Computed values

With r²SCAN, we obtain for IrPd4Al5 [P4/mmm] an absorption cross section per particle volume (C_abs/V) for a small sphere immersed in water, 400 to 700 nm of 29 μm²/μm³ and an absorption cross section per particle volume (C_abs/V) for a small sphere immersed in water, 700 to 1350 nm of 3.9 μm²/μm³. With r²SCAN, we obtain for La2Ni3InGe4 [P-4m2] an absorption cross section per particle volume (C_abs/V) for a small sphere immersed in water, 400 to 700 nm of 15 μm²/μm³ and an absorption cross section per particle volume (C_abs/V) for a small sphere immersed in water, 700 to 1350 nm of 6.9 μm²/μm³. With r²SCAN, we obtain for CaAuCdIn [Cmc21] an absorption cross section per particle volume (C_abs/V) for a small sphere immersed in water, 400 to 700 nm of 14 μm²/μm³ and an absorption cross section per particle volume (C_abs/V) for a small sphere immersed in water, 700 to 1350 nm of 5.5 μm²/μm³. With r²SCAN, we obtain for HfCuGeAs [P4/nmm] an absorption cross section per particle volume (C_abs/V) for a small sphere immersed in water, 400 to 700 nm of 11 μm²/μm³ and an absorption cross section per particle volume (C_abs/V) for a small sphere immersed in water, 700 to 1350 nm of 5.2 μm²/μm³. Calculations on Ni2RhSi2 [C2/m] with r²SCAN yield an absorption cross section per particle volume (C_abs/V) for a small sphere immersed in water, 400 to 700 nm of 14 μm²/μm³ and an absorption cross section per particle volume (C_abs/V) for a small sphere immersed in water, 700 to 1350 nm of 5.9 μm²/μm³. With r²SCAN, we obtain for Ru2PdAl3 [P4/mmm] an absorption cross section per particle volume (C_abs/V) for a small sphere immersed in water, 400 to 700 nm of 19 μm²/μm³ and an absorption cross section per particle volume (C_abs/V) for a small sphere immersed in water, 700 to 1350 nm of 9.8 μm²/μm³. With r²SCAN, we obtain for TaNi2Zn [P4/mmm] an absorption cross section per particle volume (C_abs/V) for a small sphere immersed in water, 400 to 700 nm of 19 μm²/μm³ and an absorption cross section per particle volume (C_abs/V) for a small sphere immersed in water, 700 to 1350 nm of 4.7 μm²/μm³. Calculations on La2Pd2Pt [Immm] with r²SCAN yield an absorption cross section per particle volume (C_abs/V) for a small sphere immersed in water, 400 to 700 nm of 15 μm²/μm³ and an absorption cross section per particle volume (C_abs/V) for a small sphere immersed in water, 700 to 1350 nm of 7.1 μm²/μm³. With r2SCAN+rVV10, we obtain for KMo3Te3 [P63/m] an absorption cross section per particle volume (C_abs/V) for a small sphere immersed in water, 400 to 700 nm of 6.7 μm²/μm³ and an absorption cross section per particle volume (C_abs/V) for a small sphere immersed in water, 700 to 1350 nm of 1.6 μm²/μm³. Calculations on SrRuAl11 [C2/m] with r²SCAN yield an absorption cross section per particle volume (C_abs/V) for a small sphere immersed in water, 400 to 700 nm of 9.4 μm²/μm³ and an absorption cross section per particle volume (C_abs/V) for a small sphere immersed in water, 700 to 1350 nm of 2.8 μm²/μm³. With r²SCAN, we obtain for Ca4Pd3Zn [Pmm2] an absorption cross section per particle volume (C_abs/V) for a small sphere immersed in water, 400 to 700 nm of 31 μm²/μm³ and an absorption cross section per particle volume (C_abs/V) for a small sphere immersed in water, 700 to 1350 nm of 6.7 μm²/μm³. Calculations on cuprostibite (Cu2Sb) with r²SCAN yield an absorption cross section per particle volume (C_abs/V) for a small sphere immersed in water, 400 to 700 nm of 14 μm²/μm³ and an absorption cross section per particle volume (C_abs/V) for a small sphere immersed in water, 700 to 1350 nm of 6.0 μm²/μm³.